Calculated properties

We ran r2SCAN with HSE06 band edges on H at an interstitial site in Ag2W2O7 [#2] (in equilibrium with the host's decomposition products) and found that its formation energy with Fermi level in mid gap is 0.78 eV.
When EuHf(SO4)3 [R3c] is calculated with r²SCAN, the magnetisation is 0.29 T.
When Ti4O3N [#221] is calculated with r²SCAN, the largest atomic moment is 0.73 μB, the magnetisation is 0.04 T and the size of the spin polarisation at Fermi level is 1 %.
We ran r²SCAN on Hf2TiC2 [C2/m] and found that its mean interband ε2 from 800 to 2500 nm is 26.
When Sr5IrAu [C2/c] is calculated with r²SCAN, the plasma frequency is 1.68 eV, the rms Fermi velocity is 2.90 ×10⁵ m/s, the resistivity times mean free path is 56.2 ×10⁻¹⁶ Ω m², the lowest plasma frequency is 1.40 eV, the highest plasma frequency is 1.88 eV and the resistivity times mean free path along best axis is 44.6 ×10⁻¹⁶ Ω m².
We ran r²SCAN on MgMn2S4 [#74] and found that its hole mass (along a) is 0.69 m_e, its hole mass (along b) is 0.70 m_e and its hole mass (along c) is 34 m_e.
We ran r2SCAN+rVV10 on CsRb2PuBr5 [#71] and found that its volume is 41.8 Å³ per atom.
We ran r²SCAN on La2Pd4Ga3Si [#115] and found that its formation energy is -0.88 eV per atom.
When Li4PbFeO6 [C2] is calculated with r2SCAN+U, the distance to the next valence band of its spin is 0.59 eV.
We ran r2SCAN+rVV10 on C6H16CdN2O11 [#15] and found that its calculated band gap is 4.07 eV.
We ran r²SCAN on BaZnOSe [#156] (evaluated at temperature T = 300 K) and found that its median free path (heat carriers) is 15 nm, its median speed (heat carriers) is 2.0 km/s and its median lifetime (heat carriers) is 6.8 ps.
When CuAu-ordered Ga2SbAs [#115] (evaluated at temperature T = 600 K) is calculated with r2SCAN+rVV10, the frequency below which heat is carried (50%) is 49 cm-1 and the frequency below which heat is carried (90%) is 107 cm-1.